With DFT (LDA), we obtain for CsKLi2Te2 in P-3m1 a calculated minimum direct band gap of 2.453 eV.